Computed values

[DFT-r2SCAN] La contact on Ge(100): areal energy density of the interface = -3.05 J/m^2